At the r2SCAN with HSE06's shift level, amorphous Ge–Sb–Se (35 at.% Ge, 13 at.% Sb and 52 at.% Se) (remark: a learned potential made the glass) shows a refractive index (1550 nm) of 3.322.
At the r2SCAN with HSE06's shift level, amorphous Ge–Sb–Se (18 at.% Ge, 42 at.% Sb and 40 at.% Se) (remark: a learned potential made the glass) shows a refractive index (1550 nm) of 4.327.
At the r2SCAN with HSE06's shift level, amorphous indium-selenium (20 at.% In and 80 at.% Se) (remark: a learned potential made the glass) shows a refractive index (1550 nm) of 2.891.
According to r2SCAN with HSE06's shift, amorphous Ge–Te–Se (14 at.% Ge, 46 at.% Te and 40 at.% Se) (remark: a learned potential made the glass) has a refractive index (1550 nm) of 3.884.